Simulation summary

Formula & Symmetry & Case & Method & Remark & Result & lab value \\
\hline
CrRu2Ir & Cmcm & - & r²SCAN & - & calculated density 13.68 g/cm^3; energy relative to competing phases 27 meV per atom; cohesive energy 5.90 eV atom⁻¹; D(E$_{F}$) 0.71 per eV per atom & - \\
film of Cmcm ScGe (001) on R-3c AlF$_{3}$ (01-12) & - & - & r²SCAN+rVV10 with HSE06 band edges & this method failed a lab check: a barrier's change between two metals on one substrate & n-type Schottky barrier height 2.18 eV; p-type Schottky barrier height 8.56 eV & - \\
orthorhombic Ni$_{4}$Cu$_{3}$Ge & Pmma, no. 51 & - & r²SCAN & - & real part of the dielectric constant at a wavelength of 633 nm -8.4; imaginary permittivity ε″ at 633 nm 17 & - \\
tetragonal Cu$_{2}$FeSiSe$_{4}$ (001) surface & I-42m, no. 121 & terminated by a half layer of Cu over 2 Se & r²SCAN & - & magnetization integrated within the sphere around each topmost Fe atom 3.31 μB & - \\
K2CdZn2S4 & C2/m & - & r²SCAN & - & theoretical band gap 2.46 eV & - \\
tetragonal CuMg$_{2}$GaS$_{4}$ & I-42m, no. 121 & Co$_{Mg}$, in the growth that favours it most & r²SCAN with HSE06 band edges & further charges may be stable & defect formation energy with E$_{F}$ halfway between the VBM and CBM -0.08 eV & - \\
tetragonal Al$_{4}$C$_{2}$SeS & I-4, no. 82 & - & r²SCAN & - & V/N 15.8 Å³/atom & - \\
orthorhombic Tl$_{2}$S$_{3}$ (thallium(III) sulfide) & Cmc2$_{1}$, no. 36 & - & r²SCAN+rVV10 & - & electron m* (∥ b) 0.30 m0; electron effective mass along the a axis 0.32 m0; electron effective mass along the c axis 0.33 m0 & - \\
cubic K$_{2}$PdH$_{6}$ & Fm-3m, no. 225 & - & r²SCAN & - & theoretical band gap 3.74 eV & - \\
tetragonal pentatungsten trisilicide & - & dilute Nb impurity & r²SCAN & it replaces W & dissolution enthalpy under solute-saturated conditions -0.15 eV; volume change ΔV 2.3 Å³ per solute atom & - \\
tetragonal Ni$_{5}$GaS & P4/mmm, no. 123 & - & r²SCAN & - & unscreened plasma energy of the conduction electrons 2.88 eV; lowest bare plasma energy over all polarisations 2.81 eV; energy of the lowest plasmon mode 20.51 eV; localised surface plasmon Q factor (−ε$_{1}$/ε$_{2}$) for 633 nm light 0.34; solar energy absorption of an opaque layer 37 %; T$_{lum}$ (film thickness 10 nm) 24 % & - \\
orthorhombic BaSrAl$_{4}$O$_{8}$ & Imm2, no. 44 & at 300 K & r²SCAN & - & grain-interior phonon thermal conductivity parallel to a at 100 nm grain size 3.0 W/mK; lattice thermal conductivity along the b axis within a single 100 nm grain 3.0 W/mK; c-axis lattice thermal conductivity of a single 100 nm grain 2.6 W/mK & - \\
Ba2La2Mn4O11 & Cmmm & - & r²SCAN+U shifted to the HSE06 gap & - & theoretical E$_{onset}$ − E$_{g}$ 0.89 eV; lowest photon energy with direct absorption coefficient α$_{dir}$ ≥ 10 μm⁻¹ 2.49 eV; absorption coefficient at 589 nm from direct transitions 0.00 per μm; η$_{max}$ of an ideal 0.5 μm thick solar cell (direct transitions only) 7.8 % & - \\
4H-indium antimonide & P6$_{3}$mc, no. 186 & - & r²SCAN+rVV10 & - & BTE-calculated LTC along the a axis at 300 K using r2SCAN 11.38 W/mK; BTE-calculated b-direction phonon thermal conductivity κ$_{ph}$ at 300 K in r2SCAN 11.38 W/mK; κ$_{L}$ along c at 300 K (r2SCAN-BTE) 11.35 W/mK; r2SCAN BTE mean free path Λ$_{50}$ at 50% thermal conductivity accumulation at 300 K 236.2 nm; directionally averaged lattice thermal conductivity κ$_{l}$ at 300 K for a monoisotopic composition (Peierls–Boltzmann equation, r2SCAN) 11.43 W/mK; four-phonon contribution to the total scattering rate of heat-carrying phonons at 300 K (dispersion-corrected r2SCAN) 23 % & InSb (F-43m): thermal conductivity = 0.18 W/(cm K) (300 K); InSb (sphalerite, F-43m): thermal conductivity = 16 W/(m K) (300 K) \\
Cs2TlCd2Br7 & I4/mmm & - & r²SCAN+rVV10 & - & ΔE$_{f}$ -1.36 eV atom⁻¹ & - \\
orthorhombic Sn$_{2}$SeTe & Pmn2$_{1}$, no. 31 & +2.4% uniaxial strain along [100] & rev-vdW-DF2 & - & theoretical band gap 0.36 eV & - \\